LDA predicts that BN in P-6m2, no. 187 (remark: doubtful: it includes the strain energy of another functional's geometry) has an E − E_ZB of 63.90 meV per atom.